{"compound": "trigonal Sn4In3AlBa4H4", "space_group": "P3m1, #156", "method": "MACE-MPA-0 (machine-learned potential)", "unit-cell volume [Å³]": 416.7, "number of formula units Z": 1}
{"compound": "elpasolite cesium sodium gadolinium chloride", "method": "r2SCAN+rVV10", "unit-cell volume [Å³]": 1222, "number of formula units Z": 4, "volume per atom [Å³]": 30.56}